First-principles data

1. Heusler Co2MnSi in Fm-3m, No. 225: r2SCAN density of states within about 0.4 eV of the Fermi level 0.293 states/eV per atom, spin polarisation near the Fermi level 88.05 %, largest spin moment on one atom 3.152 μB; vs measured: ordered moment 3.6 μB (L21, for Mn)
2. In3Ga4NAs6 in R3m: PBEsol density of states within about 0.4 eV of the Fermi level 0.103 states/eV per atom
3. Hf3Zr2CN4 in C2/m, neutral Hf vacancy (site 1 of 2), 30-atom cell: r2SCAN density of states within about 0.4 eV of the Fermi level 0.223 states/eV per atom
4. NbN in P-62m, No. 189, Mo substituting for Nb (3-fold site), 1 out of 18: r2SCAN density of states within about 0.4 eV of the Fermi level 0.194 states/eV per atom
5. Ba6Mg7 in R-3m, No. 166: LDA density of states within about 0.4 eV of the Fermi level 0.994 states/eV per atom
6. PtNiCu2 in I4/mmm, Mn substituting for Ni, 1 in 8: r2SCAN (remark: doubtful) density of states within about 0.4 eV of the Fermi level 0.941 states/eV per atom, spin polarisation near the Fermi level -14.90 %, net spin moment of the cell 5.682 μB, largest spin moment on one atom 4.022 μB
7. TiMoSeTe3 in P3m1, No. 156, neutral vacant Se site (site 1 of 2), 36 atoms/cell: r2SCAN+rVV10 density of states within about 0.4 eV of the Fermi level 0.469 states/eV per atom
8. Co7Pd2Ni5 in P3m1, No. 156, Al substituting for Co (site 6 of 7), with 14.3% aluminum: HSE12s (remark: doubtful: the run may have ended in a false, metastable or unconverged electronic or spin state) density of states within about 0.4 eV of the Fermi level 0.313 states/eV per atom, spin polarisation near the Fermi level -25.56 %, net spin moment of the cell 17.44 μB, largest spin moment on one atom 2.308 μB
9. NbSeS in R3m, 4 + 4 superlattice: HSE12 density of states within about 0.4 eV of the Fermi level 0.575 states/eV per atom
10. ordered Hf0.75Zr0.25Co in R-3m, No. 166: r2SCAN+rVV10 density of states within about 0.4 eV of the Fermi level 0.468 states/eV per atom, spin polarisation near the Fermi level 63.78 %, largest spin moment on one atom 1.443 μB
11. Ba8Rh3Ag in R-3m, No. 166, neutral vacant Ba site (next to 1 Ag and 2 Rh), 24 atoms/cell: r2SCAN density of states within about 0.4 eV of the Fermi level 0.657 states/eV per atom
12. MgCd2Y3Au2Ag in Amm2, No. 38: r2SCAN density of states within about 0.4 eV of the Fermi level 0.652 states/eV per atom, energy of mixing from Mg3Y3Au2Ag and Cd3Y3Au2Ag in the P-62m structure -9.333 meV/atom
13. Pb5Ge6C in Pm, No. 6, cell parameters taken from Sn5Ge6C: LDA density of states within about 0.4 eV of the Fermi level 0.370 states/eV per atom
14. FeCo3 in P-3m1: LDA density of states within about 0.4 eV of the Fermi level 1.383 states/eV per atom, spin polarisation near the Fermi level -4.26 %, largest spin moment on one atom 1.493 μB
15. Ni3Sn in P63/mmc, No. 194: LDA (remark: doubtful: the average over energy may be far from the value at the Fermi level itself, and can even change the other way) density of states within about 0.4 eV of the Fermi level 0.753 states/eV per atom
16. ScPd4As2 in P42/mnm, No. 136, Si substituting for As, 1 out of 8: PBEsol density of states within about 0.4 eV of the Fermi level 0.581 states/eV per atom